the strontium copper aluminum selenide SrCu2AlSe4 in I-42m was studied in r²SCAN, where its volume equals 22.7 Å³ per atom. Within r²SCAN, As2Ba2O10Pu in C2/m is found to have a magnetisation of 0.093 T. the Mg-Co-Al compound MgCo2Al3 in P4/mmm was studied in r²SCAN, where its log moment slope with log volume equals 1.16 and its hydrostatic bulk modulus equals 103 GPa. PrNdO2Br2 in P4mm was studied in r²SCAN+rVV10 (remark: 4f levels left out), where its theoretical band gap equals 4.83 eV. the strontium hafnium vanadium oxide Sr3HfV2O9 in C2 was studied in r²SCAN+U, where its theoretical band gap equals 0.75 eV. Within SevenNet-0 (machine-learned potential), the Mo-Pt-Ni compound MoPtNi2 in I-4m2 (remark: doubtful: it relaxed to a cell whose proportions differ from the given one's by over 8%) is found to have a bulk modulus of 212 GPa. Within r²SCAN, the Yb-Cd compound YbCd in Pm-3m is found to have a formation energy of -0.41 eV per atom. Ba5Ta4O15 in P-3m1 was studied in rVV10, where its formation energy equals -3.26 eV per atom. the strontium beryllium protactinium nitride SrBePaN3 in P2_1/m was studied in r²SCAN shifted to the HSE06 gap, where its refractive index at long wavelengths equals 2.41, its electronic permittivity equals 5.80, its refractive index at 589 nm equals 2.53, its birefringence at long wavelengths equals 0.259, its birefringence at 589 nm equals 0.302 and its Abbe number equals 14. the palladium gold sulfide Pd4AuS in C2/c was studied in r²SCAN, where its mean interband ε2 from 800 to 2500 nm equals 36. Within r²SCAN shifted to the HSE06 gap, V2Ru2SbAs in Pm is found to have a theoretical onset above band gap of 0.53 eV, an onset of direct absorption at 10 per μm of 1.82 eV, a direct absorption at 589 nm of 64 per μm and an efficiency of an ideal solar cell 0.5 μm thick by direct absorption of 19.1 %. Interstitial H in CaMg(AsO4)F in C2/c was studied in r²SCAN with HSE06 band edges, where its emission width at 300 K (hole capture at charge -1) equals 0.81 eV. Interstitial O in brannerite-type MgV2O6 in C2/m was studied in r²SCAN with HSE06 band edges, where its zero phonon line (hole capture at charge -2) equals 2.45 eV, its relaxation energy (hole capture at charge -2) equals 1.07 eV, its mean phonon energy (hole capture at charge -2) equals 43 meV, its lower bound on the Huang Rhys factor (hole capture at charge -2) equals 25.1, its classical barrier to nonradiative capture (hole capture at charge -2) equals 0.44 eV and its emission peak if radiative (hole capture at charge -2) equals 1.38 eV. MnSnGe2Br8 in P-1 was studied in HSE, where its sizes of the largest moments within atomic spheres (Mn) equals 4.54 μB. Within r²SCAN+SOC, the Zr-Pt-Ga compound Zr2PtGa3 in P6_3/mmc is found to have a density of states within about 0.4 eV of the Fermi level of 0.707 states/eV per atom. strontium digermanide (SrGe2) in R-3m was studied in r²SCAN, where its daylight through a 10 nm film equals 22 %, its width of hyperbolic range equals 0.13 eV and its mean interband ε2 from 800 to 2500 nm equals 3.3.